First-principles data

Hf₆CoSn₂ (space group P-62m) | DFT (r2SCAN) | energy above the hull (EAH) 0.0 meV atom⁻¹ | atomisation energy per atom 5.87 eV atom⁻¹ | total DOS at the Fermi energy 0.64 per eV per atom | unrenormalized Sommerfeld coefficient γ0 13.59 mJ/(mol K²) | theoretical density 12.28 g/cm3 | formation energy E_f calculated with spin–orbit coupling (SOC) -0.387 eV atom⁻¹